Calculations on tungsten disulphide (WS₂) (space group P6₃/mmc, no. 194) with PBEsol, with HSE06's band energies yield a momentum relaxation time of holes of 370 fs, a hole mobility along c, where the crystal is tetragonal, trigonal or hexagonal of 640 cm²/(V s), a hole mobility from full matrix elements, along the best axis of 1500 cm²/(V s), a size of the Seebeck coefficient with 10¹⁸ holes per cm³, by that model of 360 μV/K, a holes' density-of-states mass on HSE06's bands of 0.54 mₑ and an electron mobility in the basal plane, where the crystal is tetragonal, trigonal or hexagonal of 340 cm²/(V s).